Computed values

Ta3Ti2 (space group I4/mmm) by r²SCAN+SOC → average DOS within approximately ±0.2 eV of the Fermi level 1.800 states/eV per atom
amorphous Ta$_{0.71}$N$_{0.29}$ by r²SCAN (remark: a learned potential made the glass) → ρ 14.966 g/cm^3, average coordination number Z 10.713, average bond distance 2.765 Å, per-atom formation energy -0.526 eV atom⁻¹
KB$_6$ (space group Pm$\bar{3}$m) by r²SCAN → real relative permittivity (n² − k²) at 633 nm -1.2, dielectric loss factor ε″ at 633 nm wavelength 0.48
L12 NbCo$_3$ (space group Pm$\bar{3}$m) by r²SCAN → cell length a 3.601 Å, mass density 9.594 g/cm^3, average distance from each atom to its closest neighbor 2.546 Å, shortest Nb nearest-neighbour distance 2.546 Å, distance from Nb to its farthest first-shell neighbor 2.546 Å